First-principles data

- ScGdGeH (I4/mmm, #139): DFT-r2SCAN logarithmic volume derivative of the magnetic moment 0.03, bulk modulus 77.4 GPa